{"compound": "alpha-Al2O3", "space_group": "R-3c", "method": "r²SCAN", "sound velocity, longitudinal [km/s]": 10.9, "transverse sound velocity vt [km/s]": 6.43, "Debye temp. [K]": 1038, "lab value": "longitudinal speed of sound = 11000 m/s (sapphire, average value), transverse speed of sound = 6360 m/s (ceramic, sample density 3.80 g/cm3), Debye temperature = 1024.8 K (α-Al2O3, 300 K, from elastic constants, Hill average of single-crystal constants, ultrasonic pulse)"}